{"compound": "beryllium fluoride (10-10) (P3121)/aluminum fluoride (11-20) (R-3c) interface, fit 2", "method": "r2SCAN+rVV10", "shortest nearest-neighbor distance across the interface [Å]": 1.53}
{"compound": "strontium oxide (100) (Fm-3m)/strontium bismuth tantalate (100) (Cmc21) interface", "method": "r2SCAN+rVV10", "shortest nearest-neighbor distance across the interface [Å]": 2.13, "interfacial dipole shift [eV]": -3.54}
{"compound": "titanium trialuminide (112) (I4/mmm)/alumina(100) (C2/m) interface", "method": "r2SCAN+rVV10", "shortest nearest-neighbor distance across the interface [Å]": 2.17, "interfacial dipole shift [eV]": 0.58}
{"compound": "R-3m AgInO2(01-12) on Fd-3m C(111)", "method": "r2SCAN+rVV10", "shortest nearest-neighbor distance across the interface [Å]": 1.41}
{"compound": "CuAu3(110) (Pm-3m)/lanthanum oxide (110) (Ia-3) interface", "method": "r2SCAN+rVV10", "shortest nearest-neighbor distance across the interface [Å]": 1.92, "interfacial dipole shift [eV]": 2.69}
{"compound": "tantalum carbide (100) (Fm-3m)/argon(111) (Fm-3m) interface", "method": "r2SCAN+rVV10", "shortest nearest-neighbor distance across the interface [Å]": 3.50, "interfacial dipole shift [eV]": 0.47}
{"compound": "Sr3GeO(010) (Pnma)/yttrium pyrogermanate (001) (P43212) interface", "method": "r2SCAN+rVV10", "shortest nearest-neighbor distance across the interface [Å]": 2.13}
{"compound": "I41/amd YSi2(101) on P-1 HfZrO4(110) [baddeleyite (110)]", "method": "r2SCAN+rVV10", "shortest nearest-neighbor distance across the interface [Å]": 2.17, "interfacial dipole shift [eV]": 0.10}
{"compound": "titanium nitride (100) (Fm-3m)/palladium silicide (10-10) (P-62m) interface", "method": "r2SCAN+rVV10", "shortest nearest-neighbor distance across the interface [Å]": 2.21, "work function of TiN minus that of Pd2Si [eV]": -1.81}
{"compound": "tantalum phosphide (001) (I41md)/LaCd(110) (Pm-3m) interface", "method": "r2SCAN+rVV10", "shortest nearest-neighbor distance across the interface [Å]": 2.94}
{"compound": "nickel monoaluminide (110) (Pm-3m)/carbon(110) (Fd-3m) interface", "method": "r2SCAN+rVV10", "shortest nearest-neighbor distance across the interface [Å]": 2.04}
{"compound": "Mn3Ga(112) (I4/mmm)/silver orthosilicate (110) (P42/n) interface", "method": "r2SCAN+rVV10", "shortest nearest-neighbor distance across the interface [Å]": 1.97, "interfacial dipole shift [eV]": 0.62}
{"compound": "Ti3B4(001) (Immm)/potassium iodide (100) (Fm-3m) interface", "method": "r2SCAN+rVV10", "shortest nearest-neighbor distance across the interface [Å]": 3.24, "interfacial dipole shift [eV]": 2.42}
{"compound": "titanium trialuminide (001) (I4/mmm)/BaCu2Se2(100) (Pnma) interface", "method": "r2SCAN+rVV10", "shortest nearest-neighbor distance across the interface [Å]": 2.33, "interfacial dipole shift [eV]": -0.21}
{"compound": "silica(101) (I-42d)/CaMg2Sb2(10-11) (P-3m1) interface", "method": "r2SCAN+rVV10", "shortest nearest-neighbor distance across the interface [Å]": 2.02}
{"compound": "Fm-3m Co(111) on Pmc21 InGaN2(010) [wurtzite (10-10)]", "method": "r2SCAN+rVV10", "shortest nearest-neighbor distance across the interface [Å]": 2.04, "interfacial dipole shift [eV]": 1.01}
{"compound": "YCu5(10-10) (P6/mmm)/samarium oxysulfide (01-11) (P-3m1) interface", "method": "r2SCAN+rVV10", "shortest nearest-neighbor distance across the interface [Å]": 2.18, "interfacial dipole shift [eV]": 0.63}
{"compound": "zirconium digermanide (010) (Cmcm)/hafnium trisulfide (001) (P21/m) interface", "method": "r2SCAN+rVV10", "shortest nearest-neighbor distance across the interface [Å]": 2.60, "interfacial dipole shift [eV]": -0.288}
{"compound": "titanium monosilicide (001) (Pnma)/indium arsenide (110) (F-43m) interface", "method": "r2SCAN+rVV10", "shortest nearest-neighbor distance across the interface [Å]": 2.38, "interfacial dipole shift [eV]": -0.493}
{"compound": "ScPt(110) (Pm-3m)/AlInAs2(112) (P-4m2) [zincblende (110)] interface", "method": "r2SCAN+rVV10", "shortest nearest-neighbor distance across the interface [Å]": 2.51, "interfacial dipole shift [eV]": -0.56}
{"compound": "zinc gallate (100) (Fd-3m)/iron trigallide (001) (P42/mnm) interface", "method": "r2SCAN+rVV10", "shortest nearest-neighbor distance across the interface [Å]": 1.86}
{"compound": "trinickel silicide (100) (Pm-3m)/zirconium germanate (001) (I41/a) interface", "method": "r2SCAN+rVV10", "shortest nearest-neighbor distance across the interface [Å]": 1.91, "interfacial dipole shift [eV]": 0.62}
{"compound": "indium(110) (I4/mmm)/zinc sulfide (100) (F-43m) interface", "method": "r2SCAN+rVV10", "shortest nearest-neighbor distance across the interface [Å]": 2.60, "interfacial dipole shift [eV]": -0.101}
{"compound": "P63/mmc VP(10-10) on Cmce Ba2PdF6(100)", "method": "r2SCAN+rVV10", "shortest nearest-neighbor distance across the interface [Å]": 2.03, "interfacial dipole shift [eV]": 0.70}
{"compound": "platinum(111) (Fm-3m)/lithium cobalt oxide (0001) (R-3m) interface", "method": "r2SCAN+rVV10", "shortest nearest-neighbor distance across the interface [Å]": 2.73, "interfacial dipole shift [eV]": 3.53}
{"compound": "silicon(111) (Fd-3m)/RbHoO2(10-14) (R-3m) interface", "method": "r2SCAN+rVV10", "shortest nearest-neighbor distance across the interface [Å]": 1.68}
{"compound": "Zr5Si3(0001) (P63/mcm)/Ge2As2Te5(0001) (P-3m1) interface", "method": "r2SCAN+rVV10", "shortest nearest-neighbor distance across the interface [Å]": 2.79, "interfacial dipole shift [eV]": -1.76}
{"compound": "P21/c Pd7Se2(001) on Fm-3m Ac(110)", "method": "r2SCAN+rVV10", "shortest nearest-neighbor distance across the interface [Å]": 2.74, "work function of Pd7Se2 minus that of Ac [eV]": 2.10}
{"compound": "titanium trialuminide (112) (I4/mmm)/AlInN2(010) (Pmc21) [wurtzite (10-10)] interface", "method": "r2SCAN+rVV10", "shortest nearest-neighbor distance across the interface [Å]": 1.97, "interfacial dipole shift [eV]": 0.39}
{"compound": "dinickel silicide (100) (Pnma)/Ta3I7(001) (Cmce) interface", "method": "r2SCAN+rVV10", "shortest nearest-neighbor distance across the interface [Å]": 2.45, "interfacial dipole shift [eV]": -0.28}
{"compound": "nickel monoaluminide (110) (Pm-3m)/KTbS2(10-14) (R-3m) interface", "method": "r2SCAN+rVV10", "shortest nearest-neighbor distance across the interface [Å]": 2.45, "interfacial dipole shift [eV]": 1.51}
{"compound": "silica(10-10) (P3221)/gallium oxide (01-12) (R-3c) interface", "method": "r2SCAN+rVV10", "shortest nearest-neighbor distance across the interface [Å]": 1.64}